Cd4Zn12S15 [No. 217] / r2SCAN+rVV10 / conventional cell volume: 1251 Å³ / number of atoms in the cell: 62
Sr2CuO4 [No. 139] / HSE / conventional cell volume: 181.5 Å³ / number of formula units Z: 2
Y2Sc2BiTe3 [No. 65] / HSEsol+SOC / conventional cell volume (16 atoms): 429.6 Å³
Sn4SSeTe2 [R3m] / optB88-vdW / conventional cell volume (hexagonal axes): 752.0 Å³ / number of formula units Z: 3